Mg4La4BiSb3O2 (Amm2, #38) by DFT (PBEsol) => unit cell volume (Z = 2) 646.8 Å³
lithium metagermanate (Cmc2_1, #36) by DFT (PBEsol) => unit-cell volume (Z = 4) 254.9 Å³, volume per atom 10.62 Å³
HgZnSeTe (P3m1, #156) by DFT (PBEsol) => unit cell volume 113.5 Å³, number of atoms in the cell 4
Y5Si2 (C2/c, #15) by r2SCAN meta-GGA => unit cell volume (Z = 4) 763.6 Å³, volume per atom 27.27 Å³
Ta2W3Ge (R-3m, #166) by r2SCAN+SOC => unit cell volume (hexagonal axes) 301.2 Å³, number of formula units Z 3, volume per atom 16.73 Å³
W4VN5 (I4/m, #87) by MACE-MPA-0 (machine-learned potential) => unit cell volume 201.3 Å³, number of formula units Z 2
MgNbVO2F8 (Cm, #8) by r2SCAN+D3(BJ) => volume of the conventional unit cell 382.9 Å³, number of atoms in the cell 26
Ta3NbW5 (Imm2, #44) by HSE06 hybrid DFT => cell volume 299.5 Å³, number of formula units Z 2
LaHf3N5 (Cmcm, #63) by r2SCANh => unit cell volume 473.0 Å³, number of formula units Z 4
RbCdBr3 (Pnma) by r2SCAN meta-GGA => conventional cell volume 639.6 Å³, number of atoms in the cell 20
CsGeVO4 (Pnma, #62) by PBE+U => conventional cell volume (Z = 4) 555.8 Å³
Ga2SnSiSe2 (R3m, #160) by r2SCAN+rVV10 => unit cell volume (hexagonal axes) 462.5 Å³, number of atoms in the cell 18, volume per atom 25.70 Å³
Ge2MoF8 (P-1, #2) by r2SCAN+U+rVV10 => unit-cell volume 155.8 Å³, number of formula units Z 1, volume per atom 14.16 Å³
ScPtZn (Cmcm, #63) by PET-OMat-S (machine-learned potential) => cell volume V 210.0 Å³, number of formula units Z 4
Mg4SSeTe2 (P-42m, #111) by PBEsol+D3 => volume of the conventional unit cell 221.6 Å³, number of formula units Z 1, volume per atom 27.70 Å³
Sr2AlAsO6 (Fm-3m, #225) by r2SCAN meta-GGA => unit cell volume 429.6 Å³, number of formula units Z 4
Bi3InTa4O16 (P2, #3) by HSE06 hybrid DFT => conventional cell volume (24 atoms) 324.2 Å³
Au2Zn2In (I4/mmm, #139) by DFT (PBEsol) => unit cell volume (Z = 2) 178.9 Å³, volume per atom 17.89 Å³
Na2PtCuAl4Ge2 (I4/mmm) by r2SCAN meta-GGA => unit cell volume 359.0 Å³, number of atoms in the cell 20
HfTi3Si8 (Amm2, #38) by r2SCAN meta-GGA => volume of the unit cell 353.4 Å³, number of formula units Z 2, volume per atom 14.72 Å³
AuClF2 (Pnna) by r2SCAN+rVV10 => cell volume V 280.8 Å³, number of formula units Z 4, volume per atom 17.55 Å³
B2 CaCd by r2SCAN meta-GGA => volume of the unit cell (2 atoms) 55.62 Å³, volume per atom 27.81 Å³
Al2InGa9N12 (P31m, #157) by PET-OMat-S+D3(BJ) (machine-learned potential) => cell volume (Z = 1) 279.0 Å³
palladium (Fm-3m, #225) by optB88-vdW => unit cell volume 61.18 Å³, number of atoms in the cell 4, volume per atom 15.30 Å³
sodium oxalate (P2_1/c, #14) by r2SCAN+rVV10 => volume of the conventional unit cell (Z = 2) 181.9 Å³, volume per atom 11.37 Å³
Nb4Pd8TlInGa2 (Fmmm, #69) by DFT (PBEsol) => cell volume (Z = 4) 1017 Å³
ZrFe4Au (F-43m, #216) by r2SCAN+rVV10 => unit cell volume (24 atoms) 335.5 Å³
Cs2Sc3F11 (Pmmm, #47) by r2SCAN meta-GGA => conventional cell volume (Z = 1) 301.1 Å³
monoclinic tricobalt tetraselenide by DFT (PBEsol) => unit-cell volume 214.1 Å³, number of formula units Z 2
KAl2(PO4)2(OH)·4H2O (Pba2) by r2SCAN+rVV10 => volume of the unit cell 493.0 Å³, number of formula units Z 2, volume per atom 9.130 Å³
Ca2ZnN2 (I4/mmm, #139) by DFT (PBEsol) => unit cell volume 157.0 Å³, number of formula units Z 2
Co2Al (P4/mmm, #123) by r2SCAN meta-GGA => cell volume 68.16 Å³, number of atoms in the cell 6, volume per atom 11.36 Å³